DFT results

r2SCAN predicts that Ru7RhGe12 in P2_12_12 has a unit cell volume (Z = 2) of 609.2 Å³.
rVV10 gives GeSnC2 in P-6m2 a unit cell volume (4 atoms) of 73.03 Å³.
r2SCAN gives Cd2TlPN4 in Pmn21 a unit cell volume of 221.9 Å³, a number of formula units Z of 2 and a volume per atom of 13.87 Å³.
r2SCAN gives YTiO3F in C2/m a unit cell volume (24 atoms) of 325.2 Å³.
MACE-MPA-0 (machine-learned potential) predicts that RuCo3Si8 in C2/m has a unit cell volume (Z = 2) of 323.6 Å³.
r2SCAN predicts that TiCo4Ga3 in R-3m has a unit cell volume (hexagonal axes, Z = 3) of 287.8 Å³.
PBE predicts that In2YAlN4 in P3m1 has a unit cell volume (8 atoms) of 122.1 Å³.
r2SCAN predicts that Na6U2Mo4O21 in P-1 has a unit cell volume (33 atoms) of 466.0 Å³.
PBEsol gives Ta2Cr2AlC3 in P63/mmc a unit cell volume (Z = 2) of 179.7 Å³.
r2SCAN gives MnNi9In2 in P4/mmm a unit cell volume of 145.8 Å³ and a number of atoms in the cell of 12.
LDA predicts that KBaHgSb in F-43m has a unit cell volume of 519.9 Å³ and a number of formula units Z of 4.
r2SCAN predicts that MgCdO2 in R3m has a unit cell volume (hexagonal axes) of 167.4 Å³ and a number of formula units Z of 3.
r2SCAN predicts that elpasolite (NH4)2NaCrF6 has a unit cell volume of 607.7 Å³ and a number of formula units Z of 4.
r2SCAN gives Ca2AgZn in Amm2 a unit cell volume (Z = 2) of 212.5 Å³ and a volume per atom of 26.56 Å³.
LDA predicts that Tl3Pb in P6_3/mmc has a unit cell volume (8 atoms) of 220.2 Å³ and a volume per atom of 27.53 Å³.
PET-OMat-S (machine-learned potential) predicts that Zr2CrN3 in Immm has a unit cell volume (Z = 2) of 134.6 Å³.